PET-OMat-S (machine-learned potential) gives Sn2AgPd2 (space group P-3m1) a cell volume V (Z = 1) of 101.8 Å³.
r²SCAN predicts that Ge5Si (space group Imm2) has a cell volume V (12 atoms) of 267.5 Å³.